Crystal, Symmetry, Theory, Calculated Eg [eV]
Hf3Ge3N8, "R-3m, No. 166", DFT-LDA, 1.21